P-4m2 CdZnTe2(100) [zincblende (110)] on Pmn21 Cu2MgSiS4(010) by r2SCAN+rVV10 with HSE06 band edges -> valence offset (film less substrate) 0.762 eV, conduction offset (film less substrate) -0.816 eV
Bi₂Mo₃O₁₂ (space group P2₁/c), Bi-site vacancy (VBi), 4e position (0.09, 0.13, 0.42), grown under conditions most conducive to this defect by r2SCAN with HSE06 band edges (remark: further charges may be stable) -> formation energy with Fermi level in mid gap 2.53 eV
Lu2Si2O7 (space group P21/c) by r²SCAN -> electron density of states mass 0.47 m_e, effective density of conduction states at 300 K 8.1e+18 per cm³, distance to the next conduction band 1.18 eV, hole mass 2.9 m_e, hole density of states mass 4.5 m_e, effective density of valence states at 300 K 2.4e+20 per cm³
Ti₅TaIr₂ (space group P4̄m2) by r²SCAN -> lattice constant a 5.028 Å, lattice constant c 5.005 Å
NASICON-type NaSn₂(PO₄)₃ (space group R3̄), electrons as charge carriers by r2SCAN+SOC -> Seebeck coefficient at 900 K (doping 1e+18 per cm³) -551 μV/K, Seebeck coefficient at 900 K (doping 1e+19 per cm³) -354 μV/K, Seebeck coefficient at 900 K (doping 1e+20 per cm³) -170 μV/K
NaOsF₈ (space group P4/nmm) by r²SCAN -> electron density of states mass 19 m_e, effective density of conduction states at 300 K 2.1e+21 per cm³, distance to the next conduction band of its spin 0.00 eV, hole mass 30 m_e, hole density of states mass 23 m_e, effective density of valence states at 300 K 2.7e+21 per cm³
MgSc₂Te₄ (space group Fd3̄m), at a temperature of 600 K by r2SCAN+rVV10 -> frequency below which heat is carried (50%) 29 cm-1, frequency below which heat is carried (90%) 75 cm-1
ThIrSi₃ (space group I4mm) by PBEsol+SOC -> superconducting temperature at other mu star (0.10) 1.5 K, superconducting temperature at other mu star (0.16) 0.35 K
MnRh₂Ga₃ (space group P4/mmm) by r²SCAN -> reflectance (450 nm) 48 %, reflectance (550 nm) 47 %, reflectance (633 nm) 52 %, reflectance (650 nm) 53 %
MgGa₂Te₄ (space group P4̄2m), at a temperature of 300 K by r2SCAN+rVV10 -> lattice thermal conductivity (a) 6.8 W/(m K), lattice thermal conductivity (b) 6.8 W/(m K), lattice thermal conductivity (c) 3.4 W/(m K)
HgZn2O3 (space group Fdd2) by r²SCAN -> nearest neighbours (Zn–O) 1.95 Å, nearest neighbours (Hg–O) 2.24 Å
KTiVCl6 (space group C2/c) by r2SCAN+U+rVV10 -> hole mass (along a) 32 m_e
pseudo-hollandite TlCr₅Se₈ by PBE0 -> calculated least direct gap 1.69 eV
TlCuRhCl₆ (space group C2) by r2SCAN+rVV10 -> energy above hull 59 meV/atom, cohesive energy 3.16 eV/atom, density 4.22 g/cm³, formation energy with spin-orbit coupling -0.894 eV/atom
HfZr₄MoN₆ (space group P3m1) by DFT-LDA -> formation energy -1.85 eV/atom
Ba₂Au₆GeSb (space group C2/m) by r²SCAN -> states at the Fermi level 0.35 per eV per atom
Y2Ru2Zn2C (space group C2/m) by r²SCAN -> states at the Fermi level 0.51 per eV per atom
Sr₈As₅Cl (space group I4̄) by r2SCAN+rVV10 -> hole mass (in the ab plane) 0.75 m_e, hole mass (along c) 1.1 m_e
YSc₅Zn₄ (space group P4/mmm) by r²SCAN -> field gradient Vzz (Y) -6.16 ×10²¹ V/m², field gradient's asymmetry (Y) 0.00
SrCaY₂In₄ (space group R3̄m) by r²SCAN -> states at the Fermi level per eV per atom of its element (Sr 4d) 0.44, states at the Fermi level per eV per atom of its element (Ca 3d) 0.34, states at the Fermi level per eV per atom of its element (Y 4d) 0.73, states at the Fermi level per eV per atom of its element (In 5s) 0.045, states at the Fermi level per eV per atom of its element (In 5p) 0.36
AuSnF (space group C2) by r²SCAN -> interband ε2 (0.5 eV) 21, interband ε2 (0.75 eV) 18, interband ε2 (1 eV) 17, interband ε2 (1.25 eV) 13, interband ε2 (1.5 eV) 15, interband ε2 (2 eV) 16
CuHg2GaSe4 (space group I-4) by HSE -> calculated least direct gap 0.49 eV
RbK2CdCl5 (space group Immm) by r2SCAN+rVV10 -> formation energy -2.00 eV/atom
Tl₂FeSbO₆ (space group P1) by HSE -> calculated band gap 0.00 eV